Crystal; Space group; System; Method; Remark; Result
Nb(110)/CaS(100); -; -; r²SCAN+rVV10; this method failed a lab check: work of separation; work of separation (WoS) 1.19 J m-2
HfCo3Si2; No. 191; -; r2SCAN; -; "DOS at the Fermi level (SOC included) 0.43 per eV per atom; atomisation energy per atom including spin-orbit effects 5.43 eV/atom"
Pd2Pb; No. 194; biaxially strained by +1% in the (0001) plane; PBEsol; -; "E_strained − E_unstrained 3.091 meV per atom; half-trace of the in-plane stress tensor (compression negative) 2.731 GPa"
GdPtP; P-6m2; 155Gd Mössbauer spectrum; r2SCAN; -; "gadolinium isomer shift δIS (rel. to source in SmPd3 matrix) 0.58 mm/s; Gd quadrupole interaction eQV_zz -0.46 mm/s; electric field gradient (EFG) Vzz at gadolinium nuclei -1.04 ×10²¹ V/m²; asymmetry parameter η of the Gd EFG tensor 0.00"
monoclinic InSe; C2/m; N on Se's site; r²SCAN+rVV10 with HSE06 band edges; -; full width at half maximum of the emission band at 300 K for electron capture at charge 0 0.36 eV
Lu2Pt; No. 62; -; r2SCAN; -; calculated electronic band gap 0.00 eV
Ca2MgCu2; No. 71; -; r2SCAN; -; "450 nm reflectance 62 %; 550 nm reflectance 77 %; 633 nm reflectance 76 %; 650 nm reflectance 76 %"
hexagonal gallium telluride; No. 194; -; r²SCAN+D4; -; "modulus of rigidity 16 GPa; Young's modulus of elasticity 39 GPa"